Calculated properties

crystal & symmetry & system & method & remark & result \\
\hline
FeCoB$_{2}$ & #44 & - & OFR2 & - & formation energy -0.19 eV atom⁻¹ \\
CoPb & C2/m & - & r²SCAN & - & average volume per atom 17.8 A^3/atom \\
La$_{3}$BeInS$_{7}$ & #173 & at 300 kelvin & r²SCAN & - & median mean free path of heat carriers 58 nm; median speed of heat-carrying phonons 2.4 km/s; median lifetime of the phonons responsible for heat conduction 16 ps \\
PdAu$_{15}$ & #187 & - & r²SCAN & - & formation energy -0.01 eV atom⁻¹ \\
W$_{4}$Se$_{5}$S$_{3}$ & #8 & +1.5% [010] uniaxial strain & rev-vdW-DF2 & - & average volume per atom 19.8 A^3/atom \\
Zr$_{6}$NiAu$_{2}$ & #189 & - & r²SCAN & metallic, and in good metals electrons carry most of the heat & Pugh's ratio B/G 4.79; longitudinal elastic wave velocity (v$_{l}$) 4.13 km/s; transverse sound velocity 1.67 km/s; average elastic wave velocity v$_{m}$ 1.89 km/s; Debye temperature θ$_{D}$ 206 K; amorphous limit of the lattice thermal conductivity 0.56 W/(m K) \\
VB$_{2}$O$_{4}$ & #15 & - & r2SCAN+U & - & rms vibrational amplitude of vanadium along a single axis at T = 0 K 0.037 Å; rms vibrational amplitude of boron along a single axis at T = 0 K 0.048 Å; rms vibrational amplitude of oxygen along a single axis at T = 0 K 0.047 Å \\
ZnScInF$_{6}$ & #149 & - & r2SCAN shifted to the HSE06 gap & - & ordinary-ray index of refraction at a wavelength of 589 nm 1.64; refractive index n$_{c}$ at 589 nm 1.63 \\
Mn$_{3}$Ni & #221 & - & r²SCAN & doubtful & elastic stiffness coefficient c$_{44}$ 213.5 GPa; VRH Poisson's ratio 0.280; polycrystalline longitudinal elastic wave velocity v$_{l}$ 7.443 km/s; transverse wave speed c$_{T}$ in a polycrystalline solid 4.116 km/s; Debye characteristic temperature from elastic data 626.3 K \\
SmYO$_{2}$S & #156 & - & r²SCAN & - & electron mass m* in the basal (ab) plane 0.62 m_e; electron m* (∥ c) 0.85 m_e \\
ZnGa2TeO6 & C2/c & - & r²SCAN & without LO-TO splitting & highest-frequency Γ mode without LO–TO splitting 779 cm⁻¹ \\
low quartz (silicon(IV) oxide) & - & As$_{\mathrm{Si}}$-B$_{\mathrm{Si}}$ & r²SCAN & the host may rearrange around As_Si–B_Si(-2) & trap level E$_{t}$ − E$_{v}$ (2−/0) 4.45 eV \\